DFT results

formula	symmetry	functional	result
Ca4 Cl1 I1 N2	R-3m	GGA-PBEsol	volume of the unit cell (hexagonal axes) 485.5 Å³; number of atoms in the cell 24
O1 P1 Se1	I4/mmm	MACE-MPA-0 (machine-learned potential)	volume of the unit cell (Z = 4) 191.2 Å³
CaFe4Sb12	Im-3	r²SCAN	volume of the unit cell (Z = 2) 779.6 Å³; volume per atom 22.93 Å³
tin ditelluride	P63mc	rev-vdW-DF2	volume of the unit cell (6 atoms) 188.4 Å³
Cu1 Nb1	P-6m2	LDA	volume of the unit cell (2 atoms) 28.82 Å³; volume per atom 14.41 Å³
CsAgF6	R-3	HSE06	volume of the unit cell (hexagonal axes) 459.8 Å³; number of atoms in the cell 24
Cu3Ag2Cd	Cmmm	r²SCAN	volume of the unit cell 357.4 Å³; number of formula units Z 4; volume per atom 14.89 Å³
Li2 Mo1 O6 Ti1	Pmm2	GGA-PBE	volume of the unit cell 126.3 Å³; number of formula units Z 1; volume per atom 12.63 Å³
C4 Ge1 Sn5	Imm2	GGA-PBE	volume of the unit cell (20 atoms) 381.1 Å³; volume per atom 19.06 Å³
tantalum trisulfide	C2/m	r²SCAN	volume of the unit cell 985.0 Å³; number of formula units Z 12
Mg1 Te1 Y2	Cmcm	r2SCAN+rVV10	volume of the unit cell (16 atoms) 462.1 Å³
V2O5	C2/m	r2SCAN+D3(BJ)-ATM	volume of the unit cell 165.2 Å³; number of formula units Z 2